Computed values

| Formula | Space group | Case | Theory | Remark | Average electron effective mass [m_0] |
|---|---|---|---|---|---|
| NbHfBiO₆ | P4₂nm | - | r²SCAN | - | 2.20 |
| Mg₇SBr₁₂ | R3̄ | - | r2SCAN+rVV10 | - | 0.31 |
| Ba2OAtF | C2/m | - | r2SCAN+rVV10 | - | 0.38 |
| SrLaS2F | P4/nmm | - | PBEsol | doubtful: the gap is so narrow that the bands may be inverted | 0.40 |
| CaKI₃ | R3̄ | - | r2SCAN+rVV10 | doubtful | 0.32 |
| ZnLaGeI | R3̄m | - | rev-vdW-DF2 | - | 0.55 |
| MoZnN₂ | P6₃/mmc | - | r²SCAN | - | 0.55 |
| CrGaCuO₄ | P4₁22 | - | r2SCAN+U | - | 6.40 |
| MnK₂CsH₆ | I4/mmm | - | r²SCAN | - | 0.99 |
| ScAgRbBr₅ | C2/c | - | r2SCAN+rVV10 | - | 1.50 |
| MnCs₂Cl₄ | P2₁/m | - | r2SCAN+U+rVV10 | - | 0.68 |
| SnSi₇C₈ | R3m | (0001) biaxial strain, ε = -1% | GFN1-xTB (tight binding) | - | 0.81 |
| Zn₃MgSe₄ | I4̄2m | - | r²SCAN | - | 0.16 |
| Cd₆Cs₃Rb₃AsP₅ | P31m | - | r²SCAN | - | 0.07 |
| Al₃N₂As | Cmc2₁ | (001) biaxial strain, ε∥ = +2.25%, ε⊥ = 0 | TM | - | 0.34 |
| Tl2LiCrH6 | P-3m1 | - | mTASK | - | 0.79 |
| UIn₂TlI₆ | R3 | - | r2SCAN+U | - | 1.40 |
| ZnCu₂Cl₄ | P4̄2m | - | LDA | - | 0.31 |
| Na5P3O10 | C2/c | - | r²SCAN | - | 0.54 |
| NpBrClF | R3m | - | r2SCAN+rVV10 | - | 41.00 |
| TiY₃K₃Se₈ | R3̄m | - | r2SCAN+rVV10 | - | 2.30 |
| PbRa₂O₄ | I4/mmm | - | r²SCAN | - | 0.41 |
| InYTeS | R3m | - | r2SCAN+rVV10 | - | 1.10 |
| SnNa₂Si₂O₇ | P1̄ | - | r²SCAN | - | 0.47 |
| Al₂C₃N₆ | R3̄c | - | PBEsol | - | 0.98 |
| InNa₃P₂O₈ | C2/m | - | r²SCAN | - | 0.52 |
| Si₄GeSSe₉ | Cm | - | r2SCAN+D3(BJ) | - | 0.64 |
| IrEuSr₃O₆ | R3̄c | - | r²SCAN | - | 14.00 |
| Lu3H3I2ClBr3 | Cm | - | r2SCAN+D3(BJ) | doubtful | 0.80 |
| CrLaO₄F | C2/m | - | r²SCAN | - | 2.40 |
| ZnCsP | P6₃/mmc | - | PBEsol | - | 0.32 |
| LiNbO3-type TiMgO₃ | - | (0001) biaxial strain, ε = -1% | HSE06 | - | 1.67 |